DFT results

r2SCAN+rVV10 run on Y3Si2C2 (space group Cmmm) finished: cell volume (14 atoms) = 260.4 Å³